1. cubic TiSiO₄ (No. 216): PBEsol unit cell volume 493.7 Å³, number of atoms in the cell 24